{"formula": "Cu2ScGaS4", "sg": "I-4, tetragonal", "xc": "derived from r2SCAN and from the RPA on formation and cohesion (on r2SCAN's orbitals)", "disagreement between the RPA's formation energy and the functional's [eV per atom]": 0.00}
{"formula": "BiSc2O2", "sg": "I4/mmm, tetragonal", "xc": "derived from r2SCAN and from the RPA on formation and cohesion (on r2SCAN's orbitals)", "disagreement between the RPA's formation energy and the functional's [eV per atom]": 0.04}